Simulation summary

- manganese iron bromide Mn₂FeBr₆ (space group Pnnm, orthorhombic): a study of an altermagnet's splitting in HSE06 (with r2SCAN+rVV10's k-mesh correction) (remark: from a coarse k-mesh) HSE06-calculated average altermagnetic (AM) splitting of opposite-spin bands 0.050 eV
- copper(II) oxide (space group C2/c, monoclinic): DFT-HSE06 HSE06-calculated average altermagnetic (AM) splitting of opposite-spin bands 0.081 eV
- Li2VF6 (space group P42/mnm): a test of r2SCAN+U's magnetic order (no splitting calculated) (remark: not an altermagnet) HSE06-calculated average altermagnetic (AM) splitting of opposite-spin bands 0.000 eV